{"formula": "CaN2Zn2", "sg": "P-3m1, No. 164", "xc": "HSE06+D3", "total spin moment [μB per formula unit]": 0.00}
{"formula": "H3NiYb", "sg": "Pm-3m, No. 221", "xc": "r2SCAN", "total spin moment [μB per formula unit]": 0.00}
{"formula": "DyNbO6Ra2", "sg": "Fm-3m, No. 225", "xc": "r2SCAN", "remark": "4f moments left out", "total spin moment [μB per formula unit]": 0.00}
{"formula": "Co3Fe2Pd3", "sg": "P4mm, No. 99", "xc": "PBE", "remark": "another spin order may be lower", "total spin moment [μB per formula unit]": 11.65}
{"formula": "Y3MnAl3Ge2", "sg": "P-62m", "xc": "WC", "remark": "other calculations of this phase find no net moment", "total spin moment [μB per formula unit]": 1.62}
{"formula": "CeRu4P12", "sg": "Im-3", "xc": "rVV10", "total spin moment [μB per formula unit]": 0.00}
{"formula": "Cr3KO8Si", "sg": "Cm, No. 8", "xc": "PBEsol", "remark": "the magnetic order is undecided", "total spin moment [μB per formula unit]": 7.00}
{"formula": "O5Sc2W", "sg": "Pnnm, No. 58", "xc": "r2SCAN", "total spin moment [μB per formula unit]": 0.00}
{"formula": "CsTbS2", "sg": "P63/mmc", "xc": "r²SCAN+rVV10", "remark": "4f moments left out", "total spin moment [μB per formula unit]": 0.00}
{"formula": "Bi4ZnO9", "sg": "P2/c", "xc": "r2SCAN", "total spin moment [μB per formula unit]": 0.00}
{"formula": "Co2Fe", "sg": "I4/mcm, No. 140", "xc": "PBEsol", "remark": "another spin order may be lower", "total spin moment [μB per formula unit]": 4.68}
{"formula": "AgCrPS5", "sg": "C2/m, No. 12", "xc": "r²SCAN+rVV10", "total spin moment [μB per formula unit]": 2.0}
{"formula": "As2Na2Pt", "sg": "Cmcm, No. 63", "xc": "r²SCAN+rVV10", "total spin moment [μB per formula unit]": 0.00}
{"formula": "As3Cl2NaO4", "sg": "P1, No. 1", "xc": "r²SCAN+rVV10", "total spin moment [μB per formula unit]": 0.00}
{"formula": "LaN2PaSe", "sg": "Amm2, No. 38", "xc": "r2SCAN", "total spin moment [μB per formula unit]": 0.00}
{"formula": "Eu3Ga2La3O10", "sg": "Fmm2, No. 42", "xc": "PBEsol", "remark": "another spin order may be lower", "total spin moment [μB per formula unit]": 20.00}
{"formula": "SnVO3F", "sg": "C2/m", "xc": "r²SCAN+rVV10", "total spin moment [μB per formula unit]": 0.00}
{"formula": "Ca2GaO6Ta", "sg": "P2_1/c, No. 14", "xc": "r2SCAN", "total spin moment [μB per formula unit]": 0.00}
{"formula": "NaO3Ru", "sg": "Im-3, No. 204", "xc": "r2SCAN", "total spin moment [μB per formula unit]": 0.00}
{"formula": "BrFPd", "sg": "P3m1, No. 156", "xc": "r2SCAN", "total spin moment [μB per formula unit]": 0.00}
{"formula": "BaCO3", "sg": "P4_12_12, No. 92", "xc": "r2SCAN", "total spin moment [μB per formula unit]": 0.00}
{"formula": "Co3Rh5", "sg": "Amm2, No. 38", "xc": "r2SCAN", "total spin moment [μB per formula unit]": 9.35}
{"formula": "CrErO6Te", "sg": "P-31c, No. 163", "xc": "r²SCAN+U", "remark": "4f moments left out", "total spin moment [μB per formula unit]": 0.00}
{"formula": "AlNi2W", "sg": "Fm-3m, No. 225", "xc": "r2SCAN", "total spin moment [μB per formula unit]": 0.00}